We ran r2SCAN+rVV10 shifted to the HSE06 gap on C11H11ClN2O3 [P-1, No. 2] and found that its refractive index n at 29° from [100] (λ = 589 nm) is 1.54, its refractive index at 589 nm in a direction 35° from the b axis is 1.89 and its refractive index at 589 nm at 47° to the c axis is 1.98.